DFT results

LuZnPTe [R-3m]
functional: r2SCAN+D3(BJ)
conventional cell volume (hexagonal axes, 24 atoms): 578.1 Å³

BiP3S6 [P21/m]
functional: PET-MAD-S 1.6+D3(BJ) (machine-learned potential)
conventional cell volume: 437.5 Å³
number of atoms in the cell: 20

SnSi3 [R3m]
functional: PET-MAD-S 1.6 (machine-learned potential)
conventional cell volume (hexagonal axes): 282.6 Å³
number of formula units Z: 3

HfTa5N6 [P-6m2]
functional: r²SCAN
conventional cell volume: 129.2 Å³
number of formula units Z: 1